Calculated properties

Crystal & Space group & Case & Method & Remark & Result \\
\hline
YInF$_{6}$ & Fm$\bar{3}$m & H interstitial & HSE06 & - & (+1/-1) level relative to the valence band maximum 6.01 eV; (+1/-1) level's depth below the conduction band minimum 2.28 eV \\
amorphous N$_{0.5714}$Si$_{0.4286}$ & - & Fe-for-Si substitution, avg. over sites & r2SCAN & the same calculation in HSE06 failed its lab check in oxides; a learned potential made the glass & (+1/0) level relative to the valence band maximum -0.16 eV; (0/-1) level relative to the valence band maximum 0.44 eV; (-1/-2) level relative to the valence band maximum 2.11 eV; (-2/-3) level relative to the valence band maximum 3.05 eV; (+1/-1) level relative to the valence band maximum 0.14 eV \\
HgCd2Te2Se & Cmc21 & Se vacancy & r2SCAN+rVV10 with HSE06 band edges & - & (+2/0) level relative to the valence band maximum 0.33 eV; (+2/0) level's depth below the conduction band minimum 0.68 eV \\
Sr3CaHf4O12 & Pm & Ca vacancy & DD-RSH-CAM & - & (+2/+1) level relative to the valence band maximum 1.08 eV; (+2/+1) level's depth below the conduction band minimum 6.22 eV; (-1/-2) level relative to the valence band maximum 2.11 eV; (-1/-2) level's depth below the conduction band minimum 5.19 eV \\